DFT results

Crystal  Space group  Method  Result
tetragonal ordered HgSn0.5Si0.5As2  I-4  r²SCAN+rVV10  quadrupole coupling size (As) 73.1 MHz; highest NQR line (As) 40.4 MHz
Mn2CuAl3  Cmmm  DFT (r2SCAN)  quadrupole coupling size (Cu) 16.4 MHz; highest NQR line (Cu) 8.56 MHz
orthorhombic CuDyEuS3  Pnma  DFT (r2SCAN)  quadrupole coupling size (Cu) 6.08 MHz; highest NQR line (Cu) 3.14 MHz
MgTi2CoIr2Al2  P-4m2  DFT (r2SCAN)  quadrupole coupling size (Ti) 7.54 MHz; highest NQR line (Ti) 1.52 MHz; field gradient Vzz (Co) 0.75 ×10²¹ V/m²; field gradient's asymmetry (Co) 0.00; quadrupole coupling size (Co) 7.59 MHz; highest NQR line (Co) 1.63 MHz